Calculated properties

* tetragonal AuGaTe2 (space group I-42d): r2SCAN+rVV10 C11 75.3 GPa, C12 48.5 GPa, C13 48.3 GPa, C33 71.4 GPa, C44 28.2 GPa, C66 30.8 GPa
* CuZn2GaS4 (space group I-42m): r2SCAN shifted to the HSE06 gap calculated energy difference ΔE (absorption onset minus band gap) 0.08 eV, direct optical absorption onset E_onset at 10 μm⁻¹ 3.75 eV, direct contribution to the absorption coefficient at 589 nm 0.00 per μm, ideal solar conversion efficiency of a 0.5 micron thick PV cell without phonon-assisted absorption 8.4 %
* tetragonal Ca5Pt2Ga (space group I4/mcm): DFT-r2SCAN C11 68.9 GPa, C12 37.4 GPa, C13 29.8 GPa, C33 62.2 GPa, C44 25.4 GPa, C66 32.5 GPa
* trigonal FeNb3Se8 (space group P-3m1): r2SCAN+rVV10 spin-spiral energy gain over the lowest collinear state 0.0 meV per magnetic atom, magnitude of the spin-spiral wave vector q 0 ° per nm, departure from collinearity between the closest mutually rotated neighbouring moments in the spiral 0.00 °
* ThPa3O8 (space group R-3m): DFT-r2SCAN total spin magnetic moment with spin-orbit coupling 1.40 μB per formula unit
* Fe-langasite Sr3Fe3NbSi2O14: DFT-HSE06 calculated E_gap 4.07 eV
* Hf3NbCN2 (space group Imm2), (010) surface, 11.3 Å film: DFT-PBEsol electron work function 3.24 eV
* monoclinic Pd(SeO3)2 (space group P21/c): r2SCAN shifted to the HSE06 gap nb(589 nm) 2.37, index of refraction at 589 nm almost perpendicular to the ab-plane 2.37, 589 nm refractive index along an indicatrix axis inclined at 8° to a 2.56
* monoclinic CuAs7PS7Br (space group P21/c): r2SCAN+rVV10 average atomic basin volume of copper from Bader analysis 14.3 Å³, average atomic basin volume of arsenic from Bader analysis 25.1 Å³, average atomic basin volume of phosphorus from Bader analysis 14.8 Å³, average atomic basin volume of sulfur from Bader analysis 28.7 Å³, average atomic basin volume of bromine from Bader analysis 32.0 Å³
* monoclinic Li2CdSnS3Se (space group Cm): DFT-r2SCAN cell volume per atom 23.5 Å3/atom
* triclinic NaCu2HfCl8 (space group P-1): r2SCAN+rVV10 hole effective mass mh* at 3° from [001] 1.1 mₑ, hole effective mass at 13° from the b axis 24 mₑ
* Hf0.9Al0.1O0.78N0.78 glass: r2SCAN+rVV10 (remark: a learned potential made the glass; this method failed its lab check; its conductivities tend to be low) Allen-Feldman thermal conductivity at 100 K 0.392 W/m-K, Allen-Feldman thermal conductivity at 150 K 0.532 W/m-K, Allen-Feldman thermal conductivity at 200 K 0.645 W/m-K, Allen-Feldman thermal conductivity at 250 K 0.730 W/m-K, Allen-Feldman thermal conductivity at 400 K 0.874 W/m-K, Allen-Feldman thermal conductivity at 500 K 0.920 W/m-K
* Li6Pt2Cu (space group R-3m): DFT-r2SCAN plasma frequency ωp 5.61 eV, vF,rms 7.95 ×10⁵ m/s, ρ0 × λ 13.1 ×10⁻¹⁶ Ω m², ωp,min 4.48 eV, highest plasma frequency ωp in any direction 7.38 eV, product of resistivity and electron mean free path along the most favourable axis 8.22 ×10⁻¹⁶ Ω m²
* Y2SiO5(001)–Mg(0001) interface: r2SCAN+rVV10 interlayer distance at the interface 2.25 Å
* HfTi2Ni3PdAs4 (space group Pm): DFT-r2SCAN (remark: may be too low, without LO-TO splitting) maximum phonon frequency 310 1/cm
* CdInPSe (space group R3m): DFT-PBEsol (remark: doubtful: two programs disagree under PBEsol) κL along the c axis at 300 K 10.82 W/m-K